Calculated properties

Q: What does r2SCAN+U give for titanium monoxide (TiO) (space group Cm, monoclinic)?
A: The conventional cell volume (Z = 14) is 306.9 Å³.

Task: estimate the PBEsol+D3(BJ) result for Li3Te2 (space group P-3m1, trigonal).
Answer: conventional cell volume (Z = 1) 106.1 Å³ and volume per atom 21.21 Å³

Task: estimate the r2SCAN+rVV10 result for NbTeF2 (space group P4/mmm).
Answer: conventional cell volume 142.6 Å³ and number of formula units Z 2

Q: What does DFT-r2SCAN give for Ca12Ir11Tc (space group P-31m, trigonal)?
A: The conventional cell volume (24 atoms) is 585.8 Å³.

Task: estimate the SevenNet-0 (machine-learned potential) result for AgCu3Li4O8Sr4 (space group Pm, monoclinic).
Answer: conventional cell volume (20 atoms) 297.3 Å³

Task: estimate the r2SCAN+rVV10 result for As2SbSr3 (space group P-62m, hexagonal).
Answer: conventional cell volume (12 atoms) 393.2 Å³ and volume per atom 32.77 Å³

Task: estimate the r2SCAN+D3(BJ) result for Se2Te (space group C2, monoclinic) (remark: doubtful: it relaxed to a cell whose proportions differ from the given one's by over 8%).
Answer: conventional cell volume 174.0 Å³ and number of atoms in the cell 6

Task: estimate the SevenNet-0 (machine-learned potential) result for Hf2Si2Ti (space group P4/mbm, tetragonal).
Answer: conventional cell volume 173.3 Å³ and number of formula units Z 2

Task: estimate the r2SCAN+rVV10 result for O7Sn2Sr3 (space group Cmmm, orthorhombic).
Answer: conventional cell volume (24 atoms) 340.2 Å³

Task: estimate the DFT-r2SCAN result for Y4Sc5Zr2Rh9B16 (space group P6/mmm).
Answer: conventional cell volume (36 atoms) 455.8 Å³ and volume per atom 12.66 Å³

Task: estimate the DFT-PBE result for ilmenite-type MgGeO3 (space group R-3).
Answer: conventional cell volume (hexagonal axes) 302.7 Å³ and number of formula units Z 6

Task: estimate the PET-OMat-S (machine-learned potential) result for Ag3Al2La2Ni (space group P3m1, trigonal).
Answer: conventional cell volume 176.4 Å³, number of atoms in the cell 8 and volume per atom 22.05 Å³

Task: estimate the PET-OMAD-S (machine-learned potential) result for B2Ca2O7Si (space group P-42_1m, tetragonal).
Answer: conventional cell volume (Z = 2) 241.6 Å³ and volume per atom 10.07 Å³

Q: What does r2SCAN+rVV10 give for Mg8Zn3SnTe12 (space group P1)?
A: The conventional cell volume (24 atoms) is 781.4 Å³.

Q: What does PBE+D3(BJ) give for bismuth telluride (Bi2Te3) (space group R-3m, rhombohedral)?
A: The conventional cell volume (hexagonal axes) is 503.8 Å³ and the number of formula units Z is 3.

Q: What does r2SCAN+rVV10 give for In3S6Sc (space group R3, rhombohedral)?
A: The conventional cell volume (hexagonal axes, Z = 3) is 655.2 Å³.

Task: estimate the DFT-r2SCAN result for Fr2RhF5 (space group P4/mmm).
Answer: conventional cell volume 185.4 Å³ and number of formula units Z 1

Task: estimate the DFT-HSE06 result for BaCaZrF8 (space group C2/c).
Answer: conventional cell volume (44 atoms) 599.7 Å³ and volume per atom 13.63 Å³

Task: estimate the BLYP result for Cs2RuF6 (space group P-3m1).
Answer: conventional cell volume 183.0 Å³ and number of formula units Z 1

Task: estimate the DFT-r2SCAN result for Ga3La2Mg14 (space group R-3m, rhombohedral).
Answer: conventional cell volume (hexagonal axes, 57 atoms) 1296 Å³ and volume per atom 22.74 Å³

Q: What does r2SCAN+rVV10 give for I6TcV (space group P4_2/m, tetragonal)?
A: The conventional cell volume is 572.3 Å³ and the number of atoms in the cell is 16.

Task: estimate the PBE+U result for CuLaO2 (space group C2/m).
Answer: conventional cell volume 148.1 Å³, number of formula units Z 2 and volume per atom 18.51 Å³

Task: estimate the SevenNet-l3i5 (machine-learned potential) result for TaPtSi (space group P-62m).
Answer: conventional cell volume (Z = 3) 138.6 Å³

Q: What does r2SCAN+rVV10 give for Bi3S6Sm (space group P2_1/m, monoclinic)?
A: The conventional cell volume (20 atoms) is 479.0 Å³.

Task: estimate the r2SCAN+rVV10 result for Mg3MnO4 (space group Pmn2_1, orthorhombic).
Answer: conventional cell volume (Z = 2) 193.1 Å³

Q: What does DFT-PBEsol give for BaNi4O7 (space group P6_3/m, hexagonal)?
A: The conventional cell volume (24 atoms) is 283.0 Å³ and the volume per atom is 11.79 Å³.

Task: estimate the DFT-r2SCAN result for Hf2NSb2 (space group P-3m1, trigonal).
Answer: conventional cell volume (5 atoms) 103.0 Å³

Q: What does r2SCAN+U give for cobalt(III) phosphate (CoPO4) (space group P3_121, trigonal)?
A: The conventional cell volume is 243.0 Å³ and the number of formula units Z is 3.

Task: estimate the MACE-MPA-0 (machine-learned potential) result for Al2GaInO6 (space group R3, rhombohedral).
Answer: conventional cell volume (hexagonal axes) 299.2 Å³ and number of formula units Z 3

Q: What does r2SCAN+rVV10 give for SrGeOSe2 (space group P212121)?
A: The conventional cell volume is 506.8 Å³ and the number of atoms in the cell is 20.

Q: What does PET-OMat-S (machine-learned potential) give for AuHfPtZr (space group P4mm, tetragonal)?
A: The conventional cell volume (4 atoms) is 77.34 Å³.

Q: What does r2SCAN+rVV10 give for BaKPtSr (space group P3m1, trigonal)?
A: The conventional cell volume (Z = 1) is 194.1 Å³.